Sn5Sb [P6/mmm] by r²SCAN → first-neighbor distance r(Sn–Sb) 3.06 Å, distance between nearest tin atoms 3.06 Å
NiSnSe4 [C2/m] by r²SCAN+rVV10 → first-neighbor distance r(Ni–Se) 2.43 Å, first-neighbor distance r(Sn–Se) 2.67 Å
LaYZr2O7 [Imma] by r²SCAN → first-neighbor distance r(Zr–O) 2.09 Å, first-neighbor distance r(Y–O) 2.24 Å, first-neighbor distance r(La–O) 2.38 Å
MnPdTe6 [R-3] by r²SCAN+rVV10 → first-neighbor distance r(Mn–Te) 2.64 Å, first-neighbor distance r(Pd–Te) 2.71 Å
BaCa3Zn3 [R-3m] by r²SCAN → distance between nearest zinc atoms 2.67 Å, first-neighbor distance r(Ca–Zn) 3.16 Å, first-neighbor distance r(Ba–Zn) 3.52 Å
TlNbOI4 [C2] by r²SCAN+rVV10 → first-neighbor distance r(Nb–O) 1.77 Å, first-neighbor distance r(Nb–I) 2.78 Å, first-neighbor distance r(Tl–I) 3.49 Å
Mo2Rh9Ir [P-1] by r²SCAN → first-neighbor distance r(Mo–Rh) 2.63 Å, distance between nearest rhodium atoms 2.66 Å, first-neighbor distance r(Rh–Ir) 2.67 Å
Y2CoTiO6 [P21/c] by r²SCAN+U → first-neighbor distance r(Ti–O) 1.95 Å, first-neighbor distance r(Co–O) 2.09 Å, first-neighbor distance r(Y–O) 2.23 Å
Ca2Au2Zn15 [R-3m] by r²SCAN → distance between nearest zinc atoms 2.56 Å, first-neighbor distance r(Au–Zn) 2.70 Å, first-neighbor distance r(Ca–Au) 3.01 Å
LaCrSe3 [Pnma] by r²SCAN → first-neighbor distance r(Cr–Se) 2.51 Å, first-neighbor distance r(La–Se) 3.10 Å
Zn17Ga2 [R-3m] by r²SCAN → distance between nearest zinc atoms 2.46 Å, first-neighbor distance r(Zn–Ga) 2.84 Å
Mg14ZnMnO16 [Pmmm] by r²SCAN+U → first-neighbor distance r(Mg–O) 2.05 Å, first-neighbor distance r(Zn–O) 2.07 Å, first-neighbor distance r(Mn–O) 2.11 Å
Pd8Sn2Bi [C2/m] by r²SCAN → first-neighbor distance r(Pd–Sn) 2.66 Å, first-neighbor distance r(Pd–Bi) 2.77 Å
Ir2AuSn4 [R-3m] by r²SCAN → first-neighbor distance r(Ir–Sn) 2.67 Å, first-neighbor distance r(Ir–Au) 2.77 Å
La6Zn5Sb [Cmmm] by r²SCAN → first-neighbor distance r(La–Zn) 3.13 Å, first-neighbor distance r(La–Sb) 3.29 Å
CuGaTe2 [R3m] by r²SCAN+rVV10 → first-neighbor distance r(Cu–Te) 2.53 Å, first-neighbor distance r(Ga–Te) 2.55 Å